Computed values

1. InAlN2 in Pna21: r2SCAN Fröhlich effective mass for holes 1.8 m0, m_e* (Fröhlich model) 0.22 m0
2. chalcopyrite CdSiP2: r2SCAN Fröhlich effective mass for holes 0.36 m0, m_e* (Fröhlich model) 0.36 m0
3. ilmenite-type MgTiO3: r2SCAN Fröhlich effective mass for holes 3.6 m0, m_e* (Fröhlich model) 6.0 m0